Computed values

| crystal | method | remark | result |
|---|---|---|---|
| Hf3Se2 homobilayer | r2SCAN+rVV10 | - | normal stiffness 63.2 GPa/nm; tangential interface stiffness (K_t) 47.5 GPa/nm; gap between the layers' outermost nuclei 2.72 Å |
| VSiTe3 homobilayer | r2SCAN+rVV10 | - | normal stiffness 45.8 GPa/nm; tangential interface stiffness (K_t) 15.3 GPa/nm; gap between the layers' outermost nuclei 3.42 Å |
| AgCN2H3 homobilayer | r2SCAN+rVV10 | this method failed a lab check: normal stiffness | normal stiffness 99.9 GPa/nm |
| VNi2Te3 homobilayer | r2SCAN+rVV10 | - | normal stiffness 54.2 GPa/nm; tangential interface stiffness (K_t) 15.9 GPa/nm; gap between the layers' outermost nuclei 3.156 Å |